Computed values

post-perovskite MgGeO3, biaxially strained by -2% in the (010) plane / DFT (r2SCAN) / longest Ge–X distance (X = first-shell neighbor): 1.896 Å / strain perpendicular to the (010) plane: 0.864 %